Calculated properties

V<sub>4</sub>Ti<sub>6</sub>Sr<sub>9</sub>KN<sub>20</sub> [P1, No. 1] | DFT (r2SCAN) | unit cell volume (40 atoms) 570.0 Å³
ZnCd<sub>5</sub>Se<sub>6</sub> [P3m1, No. 156] | DFT (PBEsol) | unit cell volume 325.6 Å³ | number of atoms in the cell 12
Ga<sub>2</sub>ZnSiS<sub>6</sub> [Fdd2, No. 43] | r2SCAN+rVV10 | unit cell volume 1671 Å³ | number of formula units Z 8
CuBr-IV [P4/nmm, No. 129] | PBE+D3(BJ) | unit cell volume (Z = 2) 83.98 Å³ | volume per atom 20.99 Å³
La<sub>2</sub>Na<sub>2</sub>NCl<sub>5</sub> [I4/mmm, No. 139] | PBEsol+D3(BJ) | unit cell volume 519.1 Å³ | number of formula units Z 2
Fe<sub>2</sub>Sc [Fd-3m, No. 227] | DFT (r2SCAN) | unit cell volume (24 atoms) 349.0 Å³
Al<sub>2</sub>ZnCu<sub>2</sub>Te<sub>5</sub> [C2, No. 5] | DFT (r2SCAN) | unit cell volume (Z = 2) 553.2 Å³
Nb [Im-3m] | DFT (LDA) | unit cell volume (2 atoms) 34.33 Å³ | volume per atom 17.17 Å³